DFT results

ZnSe/Si0.125Ge0.875 on Ge(110); HSE06 + SOC (remark: this method failed a lab check: barrier for electrons); electron barrier from ZnSe into Si0.125Ge0.875 -0.0613 eV
β-Al0.25In0.25Ga1.5O3/β-Al1.5In0.25Ga0.25O3, coherently strained to (010)-oriented β-Al1.5In0.25Ga0.25O3; a dielectric-dependent hybrid + SOC; electron barrier from β-Al0.25In0.25Ga1.5O3 into β-Al1.5In0.25Ga0.25O3 1.02 eV; theoretical band gap Eg of β-Al0.25In0.25Ga1.5O3 5.08 eV; theoretical band gap Eg of β-Al1.5In0.25Ga0.25O3 6.36 eV